Computed values

KNBr (C2/m) / HSE06 / calculated min. direct gap 5.46 eV / calculated band gap including spin-orbit coupling 5.25 eV / calculated minimum direct band gap with spin-orbit coupling 5.37 eV
KAgSiAs2 (Cmme) / r²SCAN+rVV10 / electron effective mass me* along the a direction 0.45 m_0 / electron effective mass along [001] 0.53 m_0 / electron effective mass along [010] 0.59 m_0
MgHgZn2S4 (R3m), -1.2% (0001) biaxial strain / DD-RSH-CAM / calculated energy gap 2.46 eV
CaSc2In3 (P4/mmm) / r2SCAN / interband contribution to ε2 at 0.5 eV 47 / interband contribution to ε2 at 0.75 eV 33 / interband contribution to ε2 at 1 eV 35 / interband contribution to ε2 at 1.25 eV 35 / interband contribution to ε2 at 1.5 eV 26 / interband contribution to ε2 at 2 eV 23
LaPt2Si2 (P21/c) / r2SCAN / ΔHf -1.19 eV/atom
WS2 monolayer on a Ga(010) electrode / r²SCAN+rVV10 with HSE06 band edges (remark: this method failed a lab check: a barrier's change between two contacts, against spectra) / Schottky barrier height for electrons 0.696 eV / Schottky barrier height for holes 1.37 eV
Nb5Se4 (I4/m) / r2SCAN / V/N 18.9 A^3/atom
Sc3ZrCu2 (P4/mmm) / r2SCAN / orbital-resolved DOS at EF for Sc 3d (eV⁻¹ per Sc atom) 0.73 / orbital-resolved DOS at EF for Zr 4d (eV⁻¹ per Zr atom) 1.13 / orbital-resolved DOS at EF for Cu 3d (eV⁻¹ per Cu atom) 0.085